First-principles data

r2SCAN+U gives Sr10Fe5WMo4O30 [P-1, no. 2] an elastic constant C24 of 6.2 GPa, an elastic constant C25 of 6.8 GPa, an elastic constant C26 of 7.2 GPa, an elastic constant C34 of -2.2 GPa, an elastic constant C35 of -6.1 GPa and an elastic constant C36 of -6.6 GPa.
r2SCAN+rVV10 predicts that Ba2As2Te5 [P21, no. 4] has an energy separation between the two highest valence bands of 0.00 eV.
r2SCAN+U gives Ac2ScCrO6 [P21/c, no. 14] an electron DOS mass mde of 1.8 mₑ, a 300 K effective density of conduction-band states NC of 6.1e+19 cm^-3, a gap to the next-higher conduction band in the same spin channel of 0.01 eV, a valence-band hole effective mass of 5.1 mₑ, a valence-band density-of-states effective mass of 6.4 mₑ and an effective density of states for holes at T = 300 K of 4e+20 cm^-3.
Stillinger-Weber (force field) gives Hg7SeTe6 [R3m] (remark: without LO-TO splitting) a top zone-centre optical mode of 200 cm-1.
r2SCAN predicts that Ca8AgGa2 [C2/m, no. 12] has an avg. Bader vol. (Ca) of 19.4 Å^3, an avg. Bader vol. (Ag) of 68.8 Å^3 and an avg. Bader vol. (Ga) of 60.0 Å^3.
r2SCAN predicts that Hf2Pt2AlBi [I-42d, no. 122] has a max. thickness-shear k² of 0.0 %, a maximum e31,f of a clamped film of 0.08 C/m2 and a maximum piezoelectric energy-harvesting figure of merit (FOM) of 0.03 GPa.
r2SCAN predicts that Sc6IrO12 [R-3, no. 148] (at a temperature of 600 K) has a median phonon mean free path for heat conduction of 21 nm, a κ-weighted median phonon speed of 3.9 km s⁻¹ and a thermal-conductivity-weighted median phonon lifetime of 4.7 ps.
r2SCAN gives hexagonal YGaO3 [P63cm, no. 185] an Y root mean square displacement (1D RMSD) at 298 K of 0.061 Å, a Ga root mean square displacement (1D RMSD) at 298 K of 0.064 Å and an O root mean square displacement (1D RMSD) at 298 K of 0.071 Å.
optB86b-vdW gives CoPt3 [Pm-3m, no. 221] a bulk modulus B0 of 227 GPa.
r2SCAN+rVV10 gives C12H18Cu4I4N4 [P-1, no. 2] a formation energy from the elements of -0.1 eV atom⁻¹.
r2SCAN+rVV10 predicts that CuMnIn2Te4 [I-42m] has a (ρλ)_max (worst transport axis) of 46.6 ×10⁻¹⁶ Ω m² and a spin polarization of the current of -22 %.
r2SCAN predicts that CrAsTe [P213, no. 198] has an energy above hull (E_hull) of 5 meV atom⁻¹, a cohesive energy of 3.22 eV atom⁻¹, a volumetric mass density of 6.48 g/cm^3 and a heat of formation with spin-orbit effects included of -0.337 eV atom⁻¹.
HSE06+BSE predicts that Rb2SnH5F [I4mm, no. 107] (uniaxial strain ∥ [100]: +0.75%) has an Eb^exc of the direct-exciton ground state of 0.922 eV.
r2SCAN predicts that Mg3ZnPb2S4Se2 [P1, no. 1] (biaxial ε∥ = -0.75%, (001) plane) has an average volume per atom of 26 Å³ per atom.
r2SCAN+rVV10 gives CeEuAgTe3 [Cmcm, no. 63] a μ_Ce of 1.06 Bohr magnetons and a μ_Eu of 6.91 Bohr magnetons.
r2SCAN with spin–orbit coupling predicts that Y2TiCo2 [Immm, no. 71] has a μ_orb of Y (spins ∥ c) of -0.002 Bohr magnetons, a μ_orb of Co (spins ∥ c) of 0.044 Bohr magnetons and a Co orbital moment for magnetization along the b axis of 0.048 Bohr magnetons.